When Rb2MgHg3F12 (space group R-3m) is calculated with DFT (r2SCAN), the energy above hull is 80 meV/atom, the cohesive energy is 2.95 eV/atom, the states at Fermi level is 0.28 per eV per atom, the unenhanced Sommerfeld coefficient is 11.9 mJ/(mol K²), the density is 5.02 g/cm³ and the formation energy with spin-orbit coupling is -2.114 eV/atom.

We ran DFT (r2SCAN) on Fe2Pt3Cu2 (space group Cmmm) and found that its energy above hull is 90 meV/atom, its cohesive energy is 5.08 eV/atom, its states at Fermi level is 0.55 per eV per atom, its unenhanced Sommerfeld coefficient is 9.03 mJ/(mol K²), its density is 14.47 g/cm³ and its formation energy with spin-orbit coupling is -0.183 eV/atom.

We ran DFT (r2SCAN) on ZnIrTaO6 (space group P42nm) and found that its isochoric heat capacity (50 K) is 27.0 J/(mol K), its isochoric heat capacity (100 K) is 70.2 J/(mol K), its isochoric heat capacity (200 K) is 135.0 J/(mol K), its isochoric heat capacity (298 K) is 170.1 J/(mol K), its isochoric heat capacity (600 K) is 207.0 J/(mol K) and its isochoric heat capacity (1000 K) is 217.8 J/(mol K).

We ran DFT (r2SCAN) on Zr3Cu5 (space group P4/mmm) and found that its energy above hull is 61 meV/atom, its cohesive energy is 4.69 eV/atom, its states at Fermi level is 0.40 per eV per atom, its unenhanced Sommerfeld coefficient is 7.60 mJ/(mol K²) and its density is 7.78 g/cm³.

We ran DFT (r2SCAN) on Y2FeSi (space group Amm2) and found that its energy above hull is 100 meV/atom, its cohesive energy is 4.82 eV/atom, its states at Fermi level is 0.17 per eV per atom, its unenhanced Sommerfeld coefficient is 1.64 mJ/(mol K²) and its density is 4.87 g/cm³.

When KPt5Ge2 (space group Immm) is calculated with DFT (r2SCAN), the energy above hull is 1 meV/atom, the cohesive energy is 5.04 eV/atom, the states at Fermi level is 0.38 per eV per atom, the unenhanced Sommerfeld coefficient is 7.12 mJ/(mol K²), the density is 13.58 g/cm³ and the formation energy with spin-orbit coupling is -0.379 eV/atom.

We ran DFT (r2SCAN) on Li4CeSc3S8 (space group R-3m) and found that its energy above hull is 40 meV/atom, its cohesive energy is 4.88 eV/atom, its states at Fermi level is 0.12 per eV per atom, its unenhanced Sommerfeld coefficient is 4.3 mJ/(mol K²) and its density is 3.04 g/cm³.

When HfZr2Ta3Mn6 (space group Cmmm) is calculated with PBEsol+DMFT, the electronic heat capacity coefficient γ is 34.92 mJ/(mol K²).

We ran PBEsol+DMFT on Hf2MnCo3 (space group P63/mmc) (remark: not the ground state) and found that its electronic heat capacity coefficient γ is 25.500 mJ/(mol K²).

We ran DFT (r2SCAN) on La2RuP (space group Amm2) and found that its energy above hull is 118 meV/atom, its cohesive energy is 5.30 eV/atom, its states at Fermi level is 0.72 per eV per atom, its unenhanced Sommerfeld coefficient is 6.84 mJ/(mol K²) and its density is 7.08 g/cm³.

When Nb5Au3 (space group P4/mmm) is calculated with PBEsol+DMFT, the electronic heat capacity coefficient γ is 14.696 mJ/(mol K²).

We ran DFT (r2SCAN) on CaGa2S4 (space group Fddd) and found that its vibrational entropy (50 K) is 18.2 J/(mol K), its vibrational entropy (100 K) is 61.6 J/(mol K), its vibrational entropy (200 K) is 142.1 J/(mol K), its vibrational entropy (298 K) is 201.6 J/(mol K), its vibrational entropy (600 K) is 317.1 J/(mol K) and its vibrational entropy (1000 K) is 404.6 J/(mol K).